DFT results

Ag2NiSn (space group Fm-3m) | AM05 | unit cell volume: 260.3 Å³ | number of formula units Z: 4
Na2NiN (space group P-3m1) | r2SCAN | unit cell volume: 61.52 Å³ | number of formula units Z: 1
Ag2HgZnBr4 (space group I-42m) | r2SCAN | unit cell volume: 488.6 Å³ | number of formula units Z: 2
HfRhIn (space group P-62m) | r2SCAN | unit cell volume (Z = 3): 165.7 Å³ | volume per atom: 18.41 Å³